First-principles data

We ran r2SCAN+rVV10 on ScInSnF6 (P3m1) and found that its Pugh's ratio B/G is 1.66, its longitudinal sound velocity v_L is 3.01 km/s, its transverse elastic wave velocity v_t is 1.74 km/s, its average speed of sound is 1.93 km/s, its characteristic Debye temperature Θ is 225 K and its theoretical minimum κ_L is 0.56 W m⁻¹ K⁻¹. We ran SevenNet-l3i5 (machine-learned potential) on Ag₂Sb (Fm3̄m, no. 225) and found that its incompressibility is 64 GPa. When Ni₂CaO₄ (P2₁/m, no. 11) is calculated with harmonic phonons (r2SCAN, with PBEsol+U's Born charges), the r2SCAN zero-point vibrational energy is 69.5 meV atom⁻¹, the ω_max (r2SCAN) is 677 1/cm, the DFT (r2SCAN) frequency of the lowest-lying period-doubling lattice mode (imaginary taken as negative) is 49 1/cm, the ratio of the frequencies just above and just below the lowest phonon gap in r2SCAN (1 for a gapless spectrum) is 1 and the r2SCAN harmonic volumetric specific heat at 298 K is 2.89 MJ/(m³·K). We ran r²SCAN on V3Ni2N (P4132) and found that its n(V 3d) per atom summed over filled states is 3.8, its E_F-referenced center of mass of the occupied V 3d partial DOS is -2.14 eV, its n(Ni 3d) per atom summed over filled states is 8.8, its E_F-referenced center of mass of the occupied Ni 3d partial DOS is -2.20 eV, its n(N 2p) per atom summed over filled states is 4.1 and its E_F-referenced center of mass of the occupied N 2p partial DOS is -5.94 eV. We ran r²SCAN on a neutral oxygen vacancy (V(O)) in CdGeO₃ ilmenite (O-rich conditions) and found that its unrelaxed defect formation energy is 4.74 eV and its ΔM_net is 0.0 Bohr magnetons. When Ta₄ScC₅ (R3̄m, no. 166) is calculated with r²SCAN, the spectral position of the reflectivity minimum is 520 nm and the reflectivity at the dip wavelength is 33 %. We ran r²SCAN on CuCsO₂ (Cmcm, no. 63) and found that its c-axis hole mass m_h,c is 1.2 m_e, its a-axis hole effective mass is 6.2 m_e and its effective mass of holes in the b direction is 13 m_e. When Co₃HfB₂ (P6/mmm, no. 191) is calculated with r²SCAN, the spectral extent of optical hyperbolicity is 0.00 eV and the interband ε_2 averaged over 800–2500 nm is 33. When RuCrV₄ (Cmmm, no. 65) is calculated with r²SCAN, the average volume of vanadium atoms by Bader partitioning is 11.3 Å3, the average volume of chromium atoms by Bader partitioning is 12.9 Å3 and the average volume of ruthenium atoms by Bader partitioning is 19.0 Å3. When negative charge carriers (e⁻) in TiLi₂Cs₂O₄ (P1̄, no. 2) is calculated with r2SCAN + spin-orbit coupling, the Seebeck coefficient (1e+18 cm⁻³ doping, 600 K) is -540 μV/K, the Seebeck coefficient (1e+19 cm⁻³ doping, 600 K) is -344 μV/K, the Seebeck coefficient (1e+20 cm⁻³ doping, 600 K) is -162 μV/K and the Seebeck coefficient (1e+21 cm⁻³ doping, 600 K) is -46 μV/K. We ran r²SCAN on V4ZnGaC2 (P-6m2) and found that its incompressibility is 179 GPa. We ran r2SCAN+rVV10 on Ag₅Cu₃Pt₈ (R3̄m, no. 166) and found that its volumetric mass density is 15.93 g cm⁻³, its ΔE vs. competing phases is 16 meV atom⁻¹, its E_coh is 4.93 eV per atom and its density of states at the Fermi level is 0.39 per eV per atom. When TbPdGa (Pnma) is calculated with r²SCAN, the cell volume per atom is 19.6 Å³/atom. We ran r²SCAN on Zn₁₂Y (I4/mmm, no. 139) and found that its ε_2^inter(0.5 eV) is 57, its ε_2^inter(0.75 eV) is 52, its ε_2^inter(1 eV) is 44, its ε_2^inter(1.25 eV) is 31, its ε_2^inter(1.5 eV) is 30 and its ε_2^inter(2 eV) is 37. When ZrSrN₂ (R3̄m, no. 166) is calculated with r²SCAN, the lowest optical phonon frequency at Γ (imaginary shown as negative) is 83.08 1/cm. We ran HSE on AgAuCu2F12 (C2) and found that its largest single-site spin moment (m_max) is 1.097 Bohr magnetons. We ran r²SCAN on MoV₄Sb₄ (I4/m, no. 87) and found that its abs(m_spin) on V (SOC) is 1.42 Bohr magnetons and its abs(m_spin) on Mo (SOC) is 0.68 Bohr magnetons. We ran r²SCAN on FeDySi (P4/nmm, no. 129) and found that its bare plasma frequency ω_pl is 1.99 eV, its rms Fermi velocity ⟨v_F²⟩^(1/2) is 1.81 ×10⁵ m/s, its figure of merit ρ_0λ is 26.3 ×10⁻¹⁶ Ω m², its minimum unscreened plasma frequency is 1.92 eV, its Drude plasma energy (maximum over directions) is 2.14 eV and its electrical resistivity times electron mean free path (ρ·λ) for transport along the best axis is 23.5 ×10⁻¹⁶ Ω m². When Ga₃Lu₅ (101̄1) (P6₃/mcm, no. 193) is calculated with r²SCAN, the surface energy per unit area is 1.32 J/m2. When a random solid solution of SrZrₓSn₁₋ₓO₃ (x = 0.875) (I4/mcm, no. 140) is calculated with r²SCAN (remark: The cell didn't keep the structure that is given, since the atoms of one kind of site moved 0.36 Å together, so its values are those of a distorted form), the heat of formation is -3.45 eV per atom. We ran r2SCAN + spin-orbit coupling on SrMnO3 (Pm-3m) and found that its orbital contribution to the Mn magnetic moment with spins oriented along the a axis is -0.018 Bohr magnetons. We ran r2SCAN + spin-orbit coupling on holes in β-MoZnO₄ and found that its Seebeck coefficient (1e+18 cm⁻³ doping, 300 K) is 748 μV/K, its Seebeck coefficient (1e+19 cm⁻³ doping, 300 K) is 550 μV/K, its Seebeck coefficient (1e+20 cm⁻³ doping, 300 K) is 354 μV/K and its Seebeck coefficient (1e+21 cm⁻³ doping, 300 K) is 166 μV/K. When Li4BaN2 (I41/amd) is calculated with PET-OMAD-S (machine-learned potential) (remark: without LO-TO splitting), the maximum zone-center phonon frequency (no LO-TO splitting) is 676 1/cm. When RuLa₂N₃ (Immm, no. 71) is calculated with r²SCAN, the cell volume per atom is 15.5 Å³/atom. We ran r2SCAN+U shifted to the HSE06 gap on VGaMgO₄ (P4₁, no. 76) and found that its direct absorption edge (α = 1 μm⁻¹) is 3.26 eV, its calculated offset of the absorption onset above the band gap is 0.01 eV, its direct absorption edge (α = 10 μm⁻¹) is 3.31 eV, its α at 589 nm (direct transitions only) is 0.00 per μm and its ideal solar cell efficiency for a 0.5 μm thick absorber with direct absorption only is 2.1 %. When the (012) surface of BaLaCuTe3 (Pnma) is calculated with r²SCAN (remark: perhaps lowered by a distortion), the surface energy per unit area is 0.43 J/m2. We ran GGA-PBEsol on In₂Au₃Pd₆Sb (Immm, no. 71) and found that its density of states within about 0.4 eV of the Fermi energy is 0.408 states/eV per atom. We ran r²SCAN on Nb4Mo3Re (Pmmm) and found that its free-carrier plasma energy without interband screening is 7.48 eV, its lowest of the three principal unscreened plasma energies is 7.07 eV, its lowest bulk plasmon energy is 11.60 eV, its quasi-static Q_LSPR (−ε_1/ε_2) at 633 nm is 0.09, its solar absorptance of an opaque sample is 34 % and its luminous transmittance T_lum for a 10 nm thin film is 20 %. When ordered Cs₀.₅K₀.₅NaTe (P4mm, no. 99) is calculated with PET-OMAD-S+D3(BJ) (machine-learned potential), the lowest optical phonon frequency at Γ (imaginary shown as negative) is 52.69 1/cm, the lattice thermal conductivity at 300 K, averaged over x, y and z is 1.057 W m⁻¹ K⁻¹, the κ_lat ⊥ c at 300 K is 1.241 W m⁻¹ K⁻¹, the phonon thermal conductivity along the c-axis at 300 K is 0.687 W m⁻¹ K⁻¹ and the mean phonon thermal conductivity κ_ph at 300 K, excluding phonon-isotope scattering is 1.060 W m⁻¹ K⁻¹. When AlSiS3 (P-31m) is calculated with rVV10, the electron effective mass is 0.23 m_e. We ran r²SCAN on Al₂CrTi₃ (Cmmm, no. 65) and found that its heat of formation is -0.29 eV per atom. When MnFe2Pt (I4/mmm) is calculated with GGA-PBEsol (remark: not the ground state), the lowest optical phonon frequency at Γ (imaginary shown as negative) is 144.2 1/cm.